First-principles data

DFT-r2SCAN run on DyMgPd (P-62m) finished: 5d-projected local density of states at the Fermi level per eV per dysprosium atom = 1.37, 4d-projected local density of states at the Fermi level per eV per palladium atom = 0.15
r2SCAN+rVV10 run on uranium monobismuthide (UBi) (#166) finished: 6d-projected local density of states at the Fermi level per eV per uranium atom = 0.22, 5f-projected local density of states at the Fermi level per eV per uranium atom = 0.13, 6s-projected local density of states at the Fermi level per eV per bismuth atom = 0.00, 6p-projected local density of states at the Fermi level per eV per bismuth atom = 0.032
DFT-r2SCAN run on Co2In2Ga (Immm) finished: 3d-projected local density of states at the Fermi level per eV per cobalt atom = 0.49, 5s-projected local density of states at the Fermi level per eV per indium atom = 0.036, 5p-projected local density of states at the Fermi level per eV per indium atom = 0.18, 4s-projected local density of states at the Fermi level per eV per gallium atom = 0.043, 4p-projected local density of states at the Fermi level per eV per gallium atom = 0.16
DFT-r2SCAN run on SrPd2Ag10 (#69) finished: 4d-projected local density of states at the Fermi level per eV per strontium atom = 0.43, 4d-projected local density of states at the Fermi level per eV per palladium atom = 0.27, 4d-projected local density of states at the Fermi level per eV per silver atom = 0.043
DFT-r2SCAN run on Ti6AlBi2 (#189) finished: 3d-projected local density of states at the Fermi level per eV per titanium atom = 0.35, 3p-projected local density of states at the Fermi level per eV per aluminum atom = 0.018, 6s-projected local density of states at the Fermi level per eV per bismuth atom = 0.001, 6p-projected local density of states at the Fermi level per eV per bismuth atom = 0.014
DFT-r2SCAN run on MnAu4Zn5 (#123) finished: 3d-projected local density of states at the Fermi level per eV per manganese atom = 0.48, 5d-projected local density of states at the Fermi level per eV per gold atom = 0.048, 3d-projected local density of states at the Fermi level per eV per zinc atom = 0.005
DFT-r2SCAN run on Ca2CoRu3Ge4 (#115) finished: 3d-projected local density of states at the Fermi level per eV per calcium atom = 0.33, 3d-projected local density of states at the Fermi level per eV per cobalt atom = 0.75, 4d-projected local density of states at the Fermi level per eV per ruthenium atom = 0.95, 4s-projected local density of states at the Fermi level per eV per germanium atom = 0.058, 4p-projected local density of states at the Fermi level per eV per germanium atom = 0.21
DFT-r2SCAN run on ZrPd4Zn5 (P4/mmm) finished: 4d-projected local density of states at the Fermi level per eV per zirconium atom = 1.25, 4d-projected local density of states at the Fermi level per eV per palladium atom = 0.19, 3d-projected local density of states at the Fermi level per eV per zinc atom = 0.010
DFT-r2SCAN run on MgCoRh2N (#123) finished: 3d-projected local density of states at the Fermi level per eV per cobalt atom = 0.49, 4d-projected local density of states at the Fermi level per eV per rhodium atom = 0.90, 2p-projected local density of states at the Fermi level per eV per nitrogen atom = 0.25
DFT-r2SCAN run on ZrTi2H4 (#227) finished: 4d-projected local density of states at the Fermi level per eV per zirconium atom = 0.061, 3d-projected local density of states at the Fermi level per eV per titanium atom = 0.13, 1s-projected local density of states at the Fermi level per eV per hydrogen atom = 0.002
DFT-r2SCAN run on MgHfRuPt (#216) finished: 5d-projected local density of states at the Fermi level per eV per hafnium atom = 0.11, 4d-projected local density of states at the Fermi level per eV per ruthenium atom = 0.088, 5d-projected local density of states at the Fermi level per eV per platinum atom = 0.040
DFT-r2SCAN run on Ra3Np2N6 (#139) finished: 6d-projected local density of states at the Fermi level per eV per radium atom = 0.13, 6d-projected local density of states at the Fermi level per eV per neptunium atom = 0.18, 5f-projected local density of states at the Fermi level per eV per neptunium atom = 0.93, 2p-projected local density of states at the Fermi level per eV per nitrogen atom = 0.49
DFT-r2SCAN run on ZrIrP (Pnma) finished: 4d-projected local density of states at the Fermi level per eV per zirconium atom = 0.15, 5d-projected local density of states at the Fermi level per eV per iridium atom = 0.19, 3p-projected local density of states at the Fermi level per eV per phosphorus atom = 0.042
DFT-r2SCAN run on TaMnGaC (#186) finished: 5d-projected local density of states at the Fermi level per eV per tantalum atom = 0.27, 3d-projected local density of states at the Fermi level per eV per manganese atom = 0.36, 4s-projected local density of states at the Fermi level per eV per gallium atom = 0.011, 4p-projected local density of states at the Fermi level per eV per gallium atom = 0.11, 2p-projected local density of states at the Fermi level per eV per carbon atom = 0.058
DFT-r2SCAN run on Au2ZnAl (P4mm) finished: 5d-projected local density of states at the Fermi level per eV per gold atom = 0.049, 3d-projected local density of states at the Fermi level per eV per zinc atom = 0.008, 3p-projected local density of states at the Fermi level per eV per aluminum atom = 0.33
DFT-r2SCAN run on Ba6Pd2P (#58) finished: 5d-projected local density of states at the Fermi level per eV per barium atom = 0.52, 4d-projected local density of states at the Fermi level per eV per palladium atom = 0.026, 3p-projected local density of states at the Fermi level per eV per phosphorus atom = 0.24
r2SCAN+U run on PbCr3(BO3)4 (#155) finished: 6s-projected local density of states at the Fermi level per eV per lead atom = 0.021, 6p-projected local density of states at the Fermi level per eV per lead atom = 0.003, 3d-projected local density of states at the Fermi level per eV per chromium atom = 0.13, 2p-projected local density of states at the Fermi level per eV per boron atom = 0.002, 2p-projected local density of states at the Fermi level per eV per oxygen atom = 0.034
DFT-r2SCAN run on Ca2Pd2P (#15) finished: 3d-projected local density of states at the Fermi level per eV per calcium atom = 0.17, 4d-projected local density of states at the Fermi level per eV per palladium atom = 0.15, 3p-projected local density of states at the Fermi level per eV per phosphorus atom = 0.34
DFT-r2SCAN run on Ca4Pd2PtAg (#166) finished: 3d-projected local density of states at the Fermi level per eV per calcium atom = 0.17, 4d-projected local density of states at the Fermi level per eV per palladium atom = 0.064, 5d-projected local density of states at the Fermi level per eV per platinum atom = 0.082, 4d-projected local density of states at the Fermi level per eV per silver atom = 0.020
DFT-r2SCAN run on HfCo4Sn6 (#121) finished: 5d-projected local density of states at the Fermi level per eV per hafnium atom = 0.70, 3d-projected local density of states at the Fermi level per eV per cobalt atom = 0.75, 5s-projected local density of states at the Fermi level per eV per tin atom = 0.025, 5p-projected local density of states at the Fermi level per eV per tin atom = 0.19
DFT-r2SCAN run on DyNi2Ge2 (#139) finished: 5d-projected local density of states at the Fermi level per eV per dysprosium atom = 0.67, 3d-projected local density of states at the Fermi level per eV per nickel atom = 0.77, 4s-projected local density of states at the Fermi level per eV per germanium atom = 0.038, 4p-projected local density of states at the Fermi level per eV per germanium atom = 0.31
DFT-r2SCAN run on NbV2W3 (#12) finished: 4d-projected local density of states at the Fermi level per eV per niobium atom = 0.63, 3d-projected local density of states at the Fermi level per eV per vanadium atom = 1.04, 5d-projected local density of states at the Fermi level per eV per tungsten atom = 0.42
DFT-r2SCAN run on SrPd3Cu2 (P6/mmm) finished: 4d-projected local density of states at the Fermi level per eV per strontium atom = 0.13, 4d-projected local density of states at the Fermi level per eV per palladium atom = 0.36, 3d-projected local density of states at the Fermi level per eV per copper atom = 0.11
DFT-r2SCAN run on NiPt9Al2 (#123) finished: 3d-projected local density of states at the Fermi level per eV per nickel atom = 1.59, 5d-projected local density of states at the Fermi level per eV per platinum atom = 0.87, 3p-projected local density of states at the Fermi level per eV per aluminum atom = 0.11